Calculated properties

1. Zn2Cd5Te7 [Imm2]: OFR2 CBM effective mass 0.09 m0
2. rock-salt NaBr [Fm-3m]: GGA-PBEsol lattice parameter a 5.931 Å; vs observed: a = 5.95 Å (rock salt, X-ray diffraction)
3. Hf3Ti2Rh3 [P6_3/mcm]: r²SCAN average Hf Bader charge 1.31 e, average Ti Bader charge 1.20 e, average Rh Bader charge -2.11 e
4. MgMnO4 [C222_1]: r2SCAN+U Mn 3d projected DOS at the Fermi level (states/eV per Mn atom) 0.34, O 2p projected DOS at the Fermi level (states/eV per O atom) 0.14
5. Rh2ZnIn5 [P4_2/m], neutral In-on-Zn antisite, pure-element reservoirs, 32-atom supercell: r2SCAN+D3(BJ)-ATM+SOC (remark: doubtful: it includes the strain energy of another functional's geometry) formation energy -0.05 eV
6. Tl4YNp3S8 [R-3m]: r2SCAN+rVV10 electric field gradient V_zz at Y 1.79 ×10²¹ V/m², asymmetry parameter of the electric field gradient at Y 0.00
7. Ti5VC5 [C2/m]: r²SCAN imaginary part of the interband dielectric function at 3 eV 15, imaginary part of the interband dielectric function at 5 eV 12
8. ZnO, Sn–N defect pair (Sn(Zn)–N(O)): r²SCAN relative energy of the most stable configuration found at 3.23 Å separation (q = +1, closest pair set to zero) 0.41 eV, relative energy of the most stable configuration found at 3.79 Å separation (q = +1, closest pair set to zero) 0.93 eV, relative energy of the most stable configuration found at 4.57 Å separation (q = +1, closest pair set to zero) 1.03 eV
9. CdThBr6 [R-3]: r2SCAN+rVV10 average Bader volume per Cd atom 17.0 Å3, average Bader volume per Th atom 21.4 Å3, average Bader volume per Br atom 36.8 Å3
10. Sc3IrB7 [Cmcm]: r²SCAN DOS at E_F with SOC 0.22 per eV per atom, atomisation energy per atom including spin-orbit effects 6.42 eV/atom
11. C4H4Li2O6 [C222_1], calculated at 300 K: r2SCAN+rVV10 median group speed of heat-conducting phonon modes 2.5 km s⁻¹
12. La2Ag12Al5 [R-3m]: r²SCAN smallest aluminum–aluminum separation d_min 2.68 Å, shortest Ag–Al distance 2.70 Å, shortest La–Ag distance 3.35 Å
13. Sc2Co [I4/mcm]: HSE density of states N(E) averaged over approximately E_F ± 0.2 eV 0.825 states/eV per atom
14. K2Li2PuO4 [C2/m]: r²SCAN E_f -2.35 eV/atom
15. CuMn3F8 [C2/m], (20-1) slab: r2SCAN+U surface formation energy 0.41 J/m^2
16. Hf3Ru2Fe [P4/mmm]: GGA-PBEsol wavenumber of the lowest-lying optical phonon at the Brillouin zone centre (negative if imaginary) 69.32 cm^-1
17. K2CAs2 [I4/mmm]: HSE06+BSE E_b^exc of the direct-exciton ground state 1.384 eV, optical gap (lowest bright exciton) 1.575 eV, strong-absorption onset (α = 10 μm⁻¹) 1.468 eV
18. V12ZnSn3 [Pmmm]: r²SCAN V 3d projected DOS at the Fermi level (states/eV per V atom) 0.61, Zn 3d projected DOS at the Fermi level (states/eV per Zn atom) 0.022, Sn 5s projected DOS at the Fermi level (states/eV per Sn atom) 0.013, Sn 5p projected DOS at the Fermi level (states/eV per Sn atom) 0.11
19. CsCaPSe4 [P2_1/m]: r2SCAN+rVV10 CBM effective mass 0.67 m0
20. BaAg2AlS4 [I222]: r²SCAN optical dielectric constant (real part, 633 nm) 3.4, optical dielectric constant (imaginary part, 633 nm) 2.1
21. Rb2NaAu7 [Cmmm]: r²SCAN K_0 58 GPa
22. NbOI2 [C2]: r2SCAN+rVV10 electron mass parallel to the b-axis 0.47 m0, c-axis electron effective mass 0.80 m0, effective electron mass along a* 12 m0
23. MnFe3C [Pm-3m]: r²SCAN E_f 0.15 eV/atom
24. K2Mn3Se4 [Ibam]: r2SCAN+rVV10 volume 25.8 Å^3/atom
25. TlAtBr2 [R-3m]: r2SCAN+rVV10 convex hull distance ΔE_hull 86 meV per atom, crystal density 5.29 g/cm3, formation enthalpy with spin-orbit coupling -0.460 eV/atom
26. ScMo6S8 [R-3]: r²SCAN E_f -0.99 eV/atom
27. Y3Sc2Al3O12 garnet: GGA-PBEsol calculated VBM–CBM gap 4.39 eV; vs observed: band gap 6.0 eV (garnet, 298 K)
28. Mg3As2 [Ia-3], interstitial As, in the growth that favours it most: r2SCAN with HSE06 band edges (remark: further charges may be stable) formation energy (E_F = E_g/2) 1.83 eV
29. ZrTi2N4 [Cmcm], CB electrons: r2SCAN + spin-orbit coupling (remark: The undoped crystal's own electrons and holes change the coefficient by 10 μV/K or more up to 10²⁰ per cm³ at 300 K, up to 10²¹ at 600 K and up to 10²¹ at 900 K, and the second set's often at heavier doping and lower temperature too. Those values, of which some even have their sign reversed, hang on the overlap, and on giving electrons and holes the same relaxation time. r2SCAN can close a real gap. HSE06 gives these bands no gap) Seebeck coefficient at 300 K and a carrier concentration of 1e+18 cm⁻³ 2 uV/K, Seebeck coefficient at 300 K and a carrier concentration of 1e+19 cm⁻³ 2 uV/K, Seebeck coefficient at 300 K and a carrier concentration of 1e+20 cm⁻³ 2 uV/K, Seebeck coefficient at 300 K and a carrier concentration of 1e+21 cm⁻³ -17 uV/K
30. KFe2Al3Si2O10(OH)2 [P1]: HSE calculated smallest valence-to-conduction band separation at the same k-point 3.80 eV
31. Ba4ZnScRuMoO12 [Pmmn]: r2SCAN+U+rVV10 E_f -2.73 eV/atom
32. Tl2BiOF5 [I4mm], on the lattice of Cs2BiOF5: SevenNet-0 (machine-learned potential) wavenumber of the lowest-lying optical phonon at the Brillouin zone centre (negative if imaginary) -68.66 cm^-1